DFT results

We ran DFT (r2SCAN) on La6Ge2Bi in Immm and found that its unit cell volume is 1148 Å³ and its number of atoms in the cell is 36.

When P1 S1 Sb2 Sc4 in Cmmm is calculated with vdW-DF3-opt2, the unit cell volume (16 atoms) is 346.5 Å³.

When NaAg3HfS4 in P-43m is calculated with DFT (r2SCAN), the unit cell volume (9 atoms) is 227.8 Å³.

When ordered Ba0.5Sr0.5HfO3 in P4/mmm is calculated with SevenNet-0 (machine-learned potential), the volume of the unit cell (10 atoms) is 145.1 Å³.

We ran DFT (r2SCAN) on lithium metasilicate (Li2SiO3) in C2/m and found that its volume of the conventional unit cell is 179.8 Å³ and its number of formula units Z is 4.

When As1 In4 P3 in Pm-3m is calculated with DFT (r2SCAN), the unit cell volume is 170.5 Å³ and the number of formula units Z is 1.

When Er1 Rh1 Sn1 in P-62m is calculated with DFT (r2SCAN), the unit-cell volume (Z = 3) is 184.0 Å³.

When Cu1 In1 O6 Si2 in R3 is calculated with hybrid DFT (HSE06), the conventional cell volume (hexagonal axes) is 291.7 Å³, the number of formula units Z is 3 and the volume per atom is 9.722 Å³.

When Mn3 O8 Zn2 in C2/m is calculated with r2SCAN+U, the cell volume (26 atoms) is 266.0 Å³.

We ran hybrid DFT (HSE06) on Sm2MnTcO6 in P21/c and found that its cell volume V (20 atoms) is 246.4 Å³.

When Fe3 Mn2 Ni1 Pt2 in Pmm2 is calculated with DFT-PBEsol (remark: not the ground state; doubtful: it relaxed to a cell whose proportions differ from the given one's by over 8%), the cell volume V is 100.0 Å³ and the number of atoms in the cell is 8.

When Cr1 V3 Zr2 in R-3m is calculated with MACE-MPA-0 (machine-learned potential) (remark: doubtful: it relaxed to a cell whose proportions differ from the given one's by over 8%), the unit cell volume (hexagonal axes, Z = 3) is 293.2 Å³.

We ran bond-order (force field) on Cd1 Te2 Zn1 in I-42d and found that its unit cell volume is 488.4 Å³ and its number of formula units Z is 4.

When Ag1 Se3 Y4 in R-3m is calculated with DFT (r2SCAN), the conventional cell volume (hexagonal axes) is 590.2 Å³ and the number of atoms in the cell is 24.

We ran SevenNet-0+D3(BJ) (machine-learned potential) on Cd3 Cu2 O8 Sn3 in C2 (remark: doubtful: it relaxed to a cell whose proportions differ from the given one's by over 8%) and found that its volume of the unit cell is 476.1 Å³ and its number of atoms in the cell is 32.

We ran DFT-PBEsol on ordered Al0.5In0.5N in P3m1 and found that its conventional cell volume is 144.7 Å³, its number of atoms in the cell is 12 and its volume per atom is 12.06 Å³.

We ran DFT (r2SCAN) on alpha-Ti in P63/mmc and found that its cell volume (2 atoms) is 34.60 Å³ and its volume per atom is 17.30 Å³.

When Mg1 O6 Sc2 Si1 in I4/m is calculated with DFT (r2SCAN), the cell volume is 189.3 Å³ and the number of atoms in the cell is 20.

When F1 K1 N2 Rb1 in C2/m is calculated with optPBE-vdW, the cell volume V (20 atoms) is 412.3 Å³ and the volume per atom is 20.62 Å³.

When Ca1 Ga6 Ni6 in Immm is calculated with DFT (r2SCAN), the volume of the conventional unit cell is 348.9 Å³ and the number of atoms in the cell is 26.

When Mo1 S3 Ta1 Te1 in P3m1 is calculated with r2SCAN+rVV10, the unit cell volume (6 atoms) is 122.8 Å³ and the volume per atom is 20.47 Å³.

When Pb4 Se1 Te4 Zn1 in I4/mmm is calculated with WC, the unit cell volume (Z = 2) is 623.9 Å³.

When Li1 O2 Tl1 in I41/amd is calculated with DFT (r2SCAN), the conventional cell volume is 191.2 Å³ and the number of formula units Z is 4.

We ran hybrid DFT (HSE06) on As2 B1 Cs3 in C2/c and found that its unit cell volume is 962.2 Å³ and its number of atoms in the cell is 24.

When Al4 As1 P3 in P3m1 is calculated with DFT (LDA), the unit cell volume is 164.8 Å³ and the number of formula units Z is 1.

We ran r2SCAN+rVV10 on At1 Br1 Sn1 in Pnma and found that its unit cell volume is 425.4 Å³ and its number of formula units Z is 4.

We ran PET-OMat-S (machine-learned potential) on Ca3SeTe2 in P-6m2 and found that its unit cell volume (6 atoms) is 185.8 Å³.

We ran r2SCAN+D3(BJ)-ATM on In2TeS in R3m and found that its unit-cell volume (hexagonal axes) is 316.7 Å³, its number of atoms in the cell is 12 and its volume per atom is 26.39 Å³.

We ran PET-OMat-S (machine-learned potential) on Cu2TiSe3 in C2/m and found that its unit cell volume (Z = 4) is 475.6 Å³.

When Bi2CuO4 in P4/ncc is calculated with r2SCAN+U, the unit cell volume is 422.8 Å³ and the number of atoms in the cell is 28.

When Nb1 Ta1 Zn1 in P4/nmm is calculated with DFT-PBEsol, the unit cell volume is 99.55 Å³ and the number of formula units Z is 2.

When Hf1 N2 W1 in P4/mmm is calculated with SevenNet-l3i5 (machine-learned potential), the volume of the conventional unit cell is 44.57 Å³, the number of atoms in the cell is 4 and the volume per atom is 11.14 Å³.